Crystal; Symmetry; Functional; Volume [Å3/atom]
V₁₂RhGa₃; Pmmm, no. 47; r²SCAN; 13